DFT results

formula	symmetry	method	result
Cs5U2S4AtCl8	Immm	r2SCAN+rVV10	centroid of the occupied S 3p PDOS (E_VBM = 0) -3.45 eV; At 6p PDOS per atom integrated over occupied states 5.7; centroid of the occupied At 6p PDOS (E_VBM = 0) -1.44 eV; Cl 3p PDOS per atom integrated over occupied states 5.5; centroid of the occupied Cl 3p PDOS (E_VBM = 0) -3.25 eV
LuCuS2	P3m1	r²SCAN	centroid of the occupied S 3p PDOS (E_VBM = 0) -3.66 eV
In2GeSe	I-42d	r2SCAN+rVV10	centroid of the occupied Ge 4p PDOS (E_VBM = 0) -1.99 eV; Se 4p PDOS per atom integrated over occupied states 4.5; centroid of the occupied Se 4p PDOS (E_VBM = 0) -3.21 eV
ordered YAgTe1.5Se0.5	Cm	r2SCAN+rVV10	centroid of the occupied Te 5p PDOS (E_VBM = 0) -2.68 eV; Se 4p PDOS per atom integrated over occupied states 4.8; centroid of the occupied Se 4p PDOS (E_VBM = 0) -3.14 eV